According to r²SCAN, La₃Mg in P4/mmm has a mean atoms-in-molecules (AIM) charge on La of 0.19 e and a mean atoms-in-molecules (AIM) charge on Mg of -0.57 e.